First-principles data

RuPdAl2 (Fm-3m) by DFT (LDA) -> volume of the unit cell (Z = 4) 210.6 Å³